* C17H15CdNO6 in C2/c, H-site vacancy (VH), 8f site at (0.14, 0.41, 0.91), in equilibrium with the host's decomposition products: r2SCAN+rVV10 with HSE06 band edges formation energy with Fermi level in mid gap 1.72 eV